Calculated properties

Task: estimate the LDA result for AgSn₂ (R3̄m).
Answer: conventional cell volume (hexagonal axes) 217.0 Å³ and number of formula units Z 3

Q: What does r2SCAN+rVV10 give for K5Bi4 (C2/m)?
A: The volume of the unit cell (Z = 2) is 745.0 Å³.

Task: estimate the GGA-PBEsol result for Pt₂AuZn₆ (C2/m).
Answer: conventional cell volume (18 atoms) 255.6 Å³

Task: estimate the HSE result for OsPt₄ (I4/m).
Answer: cell volume 147.8 Å³, number of atoms in the cell 10 and volume per atom 14.78 Å³